Computed values

rhombohedral HfSiC2 (R3m) by r²SCAN → atomic volume 13.1 Å³/atom
hexagonal AgBa3 (P6_3/mmc) by r²SCAN → mass per unit volume 3.83 g/cm^3, cohesive energy 2.31 eV/atom, DOS at EF 1.23 per eV per atom